La<sub>3</sub>FeO<sub>6</sub> in Cmc2<sub>1</sub>, No. 36 / r²SCAN+U / net spin moment: 0.50 Bohr magnetons per atom
VMoPt14 in P4/mmm / r²SCAN / net spin moment: 0.00 Bohr magnetons per atom
NdSb<sub>2</sub> in Cmce, No. 64 / r²SCAN+rVV10 (remark: 4f moments left out) / net spin moment: 0.00 Bohr magnetons per atom
Ca4AuGa3 in Pmm2 / r²SCAN / net spin moment: 0.00 Bohr magnetons per atom
Sc<sub>12</sub>Ni<sub>5</sub>Al in Immm, No. 71 / r²SCAN / net spin moment: 0.00 Bohr magnetons per atom
HfFe<sub>2</sub>O in Cmmm, No. 65, parallel (FM) spin order / HSE06 / net spin moment: 1.43 Bohr magnetons per atom
Fe<sub>3</sub>Co<sub>2</sub>Pt in P-3m1, No. 164 / HSE06 / net spin moment: 2.41 Bohr magnetons per atom
MgHgSb<sub>2</sub> in P2<sub>1</sub>/c, No. 14 / r²SCAN+rVV10 / net spin moment: 0.00 Bohr magnetons per atom
W2SiO6 in Pnma / r²SCAN / net spin moment: 0.00 Bohr magnetons per atom
VNbTaO<sub>6</sub> in P4<sub>2</sub>nm, No. 102, (001)-layered antiferromagnetic order / rSCAN / net spin moment: 0.00 Bohr magnetons per atom
MnFeInGa in Pmmm, -3% biaxial strain in the (010) plane / r²SCAN+SOC / net spin moment: 1.48 Bohr magnetons per atom
MnSeTe, sheet, two layers, parallel, Se over Se / LDA / net spin moment: 0.96 Bohr magnetons per atom